{"formula": "In2AgSbTe2", "sg": "I-4m2, #119", "xc": "r2SCAN+rVV10", "band centre from the valence band top (filled shells, Sb 5s) [eV]": -9.50, "electrons per atom (filled shells, Sb 5p)": 3.5, "band centre from the valence band top (filled shells, Sb 5p) [eV]": -2.72, "electrons per atom (filled shells, Te 5s)": 1.7, "band centre from the valence band top (filled shells, Te 5s) [eV]": -11.33, "electrons per atom (filled shells, Te 5p)": 4.5}
{"formula": "RbAuZrS3", "sg": "P21/m", "xc": "r2SCAN+rVV10", "band centre from the valence band top (filled shells, S 3p) [eV]": -3.17}
{"formula": "NpNaK2Cl6", "sg": "P2_1/c, #14", "xc": "r2SCAN+U", "band centre from the valence band top (filled shells, Cl 3p) [eV]": -3.11}
{"formula": "ScYTl2S4", "sg": "P2/m, #10", "xc": "r2SCAN+rVV10", "band centre from the valence band top (filled shells, S 3p) [eV]": -2.79}
{"formula": "InRa3S4Cl", "sg": "I4/mcm, #140", "xc": "r2SCAN+rVV10", "band centre from the valence band top (filled shells, Cl 3p) [eV]": -3.00}
{"formula": "CsAuSiS3", "sg": "C2/m", "xc": "r2SCAN+rVV10", "band centre from the valence band top (filled shells, S 3p) [eV]": -2.74}
{"formula": "ZrRb2Te3", "sg": "C2/c, #15", "xc": "r2SCAN+rVV10", "band centre from the valence band top (filled shells, Te 5p) [eV]": -1.64}
{"formula": "In2SeS2", "sg": "P-3m1", "xc": "r2SCAN+rVV10", "band centre from the valence band top (filled shells, S 3p) [eV]": -2.06}